DFT results

- K₄ZnP₂ (R3̄m), electron carriers: HSE06+SOC Seebeck coefficient S at room temperature and doping concentration 1e+18 cm⁻³ -334 uV/K, Seebeck coefficient S at room temperature and doping concentration 1e+19 cm⁻³ -152 uV/K, Seebeck coefficient S at room temperature and doping concentration 1e+20 cm⁻³ -41 uV/K
- PuRh3C (Pm-3m): DFT (r2SCAN) nearest-neighbour Rh–C distance 2.09 Å, nearest-neighbour Pu–Rh distance 2.96 Å
- In8TeS7 (R3m): r2SCAN+rVV10 bulk modulus B 27 GPa
- SbSe2 (C2/m), P on Se's site, site 4i at 0.39 0 0.93, in the growth that favours it most: r2SCAN+rVV10 with HSE06 band edges energy of formation for net charge -1 with the electron chemical potential at the VBM 1.70 eV